Calculated properties

1. tetragonal perovskite PbTiO3, +1% equibiaxial strain in (110): GGA-PBEsol frequency of the lowest Γ-point optical mode (negative values denote imaginary frequencies) 90.54 cm^-1, in-plane (⊥ c) lattice thermal conductivity at 300 K 5.322 W/(m·K) [expt.: unstrained PbTiO3 (P4mm): thermal conductivity 2 W/(m K) (single crystal)]